Computed values

## CoSn(SO₄)₂ (#2)
r2SCAN+U results
total magnetic moment per atom: 0.00 Bohr magnetons per atom

## SrPt₃Ge (#63)
DFT (r2SCAN) results
450 nm reflectance: 52 %
550 nm reflectance: 52 %
633 nm reflectance: 55 %
650 nm reflectance: 56 %

## VCr₄Al, slab cut parallel to the (101) plane, ~8 Å thick, outermost Cr replaced by Fe
DFT (r2SCAN) results
remark: doubtful
E_vac − EF: 4.27 eV

## CsCu₅Se₃ (#51)
DFT (r2SCAN) results
hole effective mass along the b axis: 0.17 m_0
hole effective mass along [100]: 3.3 m_0
c-axis hole effective mass: 14 m_0

## CdGa₄As₄Se (#160)
DFT (r2SCAN) results
electron occupation of the 4d subshell per cadmium atom: 10
Cd 4d-band center vs. VBM (occupied states): -8.53 eV
electron occupation of the 4s subshell per gallium atom: 1.1
Ga 4s-band center vs. VBM (occupied states): -6.93 eV
electron occupation of the 4p subshell per gallium atom: 1.8
electron occupation of the 4s subshell per arsenic atom: 1.5

## Bi₂Ge₂Se₅ (#164)
r2SCAN+rVV10 results
mn* parallel to the (001) plane: 0.15 m_0
electron effective mass me* along the c direction: 0.95 m_0

## ε-Ag₂V₄O₁₁, electron transport
r2SCAN+SOC results
remark: The undoped crystal's own electrons and holes change the coefficient by 10 μV/K or more up to 10¹⁸ per cm³ at 600 K and up to 10¹⁹ at 900 K, and the second set's often at heavier doping and lower temperature too. Those values hang on the gap, and on giving electrons and holes the same relaxation time. r2SCAN usually makes a gap too narrow. HSE06 gives these bands a gap of 1.87 eV
Seebeck coefficient at 900 K and a carrier concentration of 1e+18 cm⁻³: -306 μV/K
Seebeck coefficient at 900 K and a carrier concentration of 1e+19 cm⁻³: -399 μV/K
Seebeck coefficient at 900 K and a carrier concentration of 1e+20 cm⁻³: -324 μV/K
Seebeck coefficient at 900 K and a carrier concentration of 1e+21 cm⁻³: -123 μV/K

## Y₃RhPt₂ZnIn₂ (#38)
DFT (r2SCAN) results
mean atomic volume: 20.8 Å³ per atom

## C₁₀H₁₄Cl₂N₄OZn (#2)
r2SCAN+rVV10 shifted to the HSE06 gap results
E_onset (direct absorption, α = 1/μm): 4.76 eV
calculated excess of the optical onset over the energy gap: 0.00 eV
E_onset (direct absorption, α = 10/μm): 4.78 eV
absorption coefficient at 589 nm from direct transitions: 0.00 per μm
ideal solar cell efficiency for a 0.5 μm thick absorber with direct absorption only: 0.0 %

## Au2CoSn (P4/mmm)
DFT (r2SCAN) results
remark: doubtful: it relaxed to a cell whose proportions differ from the given one's by over 8%
total magnetic moment per atom: 0.51 Bohr magnetons per atom

## Ca₃Ir₄Ga₄ (#217)
DFT (r2SCAN) results
enthalpy of formation: -0.66 eV/atom

## C₈H₉N₃O₃ (#4)
r2SCAN+rVV10 results
conduction-band effective mass along a: 5.5 m_0
electron mass parallel to the b-axis: 14 m_0
electron effective mass perpendicular to the ab plane: 48 m_0